First-principles data

According to PBEsol, the titanium iridium nickel germanide TiIrNi2Ge2 in P4mm has a volume of the unit cell of 80.02 Å³ and a number of atoms in the cell of 6.